- Cd2Nb2O7 in Fd-3m: MACE-MPA-0 (machine-learned potential) cell volume V (88 atoms) 1183 Å³
- ZrTaSi2 in Pmmm: PET-OMAD-S (machine-learned potential) cell volume 65.77 Å³, number of atoms in the cell 4
- Ti3AgGa2 in P4/mmm: HSE unit cell volume 95.72 Å³, number of atoms in the cell 6
- PdNi2In in I-4m2: GGA-PBEsol cell volume V 109.0 Å³, number of formula units Z 2
- ZrAgAl in I4mm: r²SCAN+SOC conventional cell volume 109.1 Å³, number of atoms in the cell 6
- antifluorite Mg2Ge in Fm-3m: GGA-PBE cell volume V 267.0 Å³, number of formula units Z 4
- Ag2ZnS2 in P21/c: GGA-PBEsol conventional cell volume 184.4 Å³, number of atoms in the cell 10, volume per atom 18.44 Å³
- CsRbP2S6 in Pmmn: r²SCAN unit cell volume 599.2 Å³, number of formula units Z 2, volume per atom 29.96 Å³
- Sr2Pt2GaSn3 in Cm: r²SCAN volume of the unit cell (16 atoms) 388.5 Å³, volume per atom 24.28 Å³
- In6N5P in P3m1: PET-OMAD-S (machine-learned potential) cell volume 202.8 Å³, number of formula units Z 1
- HfO2 in P42/nmc: r²SCAN cell volume V (Z = 2) 66.55 Å³
- YIn2SbO7 in Imma: r²SCAN volume of the conventional unit cell 553.5 Å³, number of atoms in the cell 44